DFT results

Calculations on Eu2SiO4(CO3) (P-1) with r2SCAN shifted to the HSE06 gap yield an index of refraction at 589 nm for light polarized 13° from the c-axis of 1.86, a refractive index at 589 nm in a direction 18° from the b axis of 2.04 and a n (λ = 589 nm, E at 24° to a) of 2.10.
With r²SCAN, we obtain for FeRh5Pd2 (I4/mmm) an electric field gradient (EFG) Vzz at iron nuclei of -1.09 ×10²¹ V/m², an asymmetry parameter η of the Fe EFG tensor of 0.00, an electric field gradient (EFG) Vzz at palladium nuclei of 1.07 ×10²¹ V/m², an asymmetry parameter η of the Pd EFG tensor of 0.00, a magnitude of e²qQ/h at the Pd site of 17.1 MHz and a highest pure quadrupole resonance frequency of palladium of 5.12 MHz.
With r2SCAN+rVV10, we obtain for C7H9Br4NTi (Aea2, #41) an average Bader charge of N of -1.38 e, an average Bader charge of H of 0.06 e, an average Bader charge of Ti of 1.94 e, an average Bader charge of C of 0.13 e and an average Bader charge of Br of -0.51 e.
With PET-OMat-S (machine-learned potential), we obtain for BaGa (R-3m) (+3% uniaxial strain along [11-20], other dimensions held) (remark: without LO-TO splitting) a highest optical phonon frequency at Γ of 189 cm-1.
Calculations on Ag2MgGeO4 (I-4, #82) with r²SCAN (remark: signs depend on the cell's orientation) yield a lattice-mediated part of the Pockels coefficient r63 of 2.63 pm/V, a lattice-mediated part of the Pockels coefficient r41 of -0.19 pm/V, a lattice-mediated part of the Pockels coefficient r13 of -1.20 pm/V and a lattice-mediated part of the Pockels coefficient r51 of -0.38 pm/V.
Calculations on electrons in BaNb2O3(PO4)2 (R-3m, #166) with HSE06 + SOC yield a Seebeck coefficient at 900 K and a carrier concentration of 1e+18 cm⁻³ of -777 uV/K, a Seebeck coefficient at 900 K and a carrier concentration of 1e+19 cm⁻³ of -579 uV/K, a Seebeck coefficient at 900 K and a carrier concentration of 1e+20 cm⁻³ of -385 uV/K and a Seebeck coefficient at 900 K and a carrier concentration of 1e+21 cm⁻³ of -207 uV/K.
Calculations on the (100) surface of rock-salt PbSe (Fm-3m) (ending in PbSe over PbSe) with r2SCAN+rVV10 yield an outward relaxation of surface Pb atoms relative to the slab center of -0.10 Å and an outward relaxation of surface Se atoms relative to the slab center of -0.05 Å.
Calculations on Y4Pt2Zn (R-3m, #166) with r²SCAN yield an elastic stiffness constant C11 of 122 GPa, an elastic stiffness constant C12 of 70.4 GPa, an elastic stiffness constant C13 of 66.6 GPa, an elastic stiffness constant C33 of 111 GPa, an elastic stiffness constant C44 of 42.3 GPa and an elastic stiffness constant C14 of 7.9 GPa.